First-principles data

Fr2CuF5 (P4/mmm), neutral Fr vacancy, 32-atom cell
functional: r²SCAN+D4
density of states within about 0.4 eV of the Fermi level: 0.253 states/eV per atom
spin polarisation near the Fermi level: 66.41 %
net spin moment of the cell: 4.754 μB
largest spin moment on one atom: 0.780 μB